{"compound": "RhAsS", "space_group": "P213, no. 198", "method": "HSE06", "cell volume V (Z = 4) [Å³]": 191.6}
{"compound": "Co2GaGe (cobalt gallium germanide)", "space_group": "Fm-3m, no. 225", "method": "PBEsol", "cell volume V (16 atoms) [Å³]": 186.8, "volume per atom [Å³]": 11.68}
{"compound": "YbCo2Ga2", "space_group": "I4/mmm", "method": "r²SCAN+rVV10", "cell volume V (Z = 2) [Å³]": 156.4}
{"compound": "Gd3RbNa2S6 (gadolinium rubidium sodium sulfide)", "space_group": "C2/m, no. 12", "method": "SevenNet-0 (machine-learned potential)", "cell volume V [Å³]": 614.4, "number of formula units Z": 2, "volume per atom [Å³]": 25.60}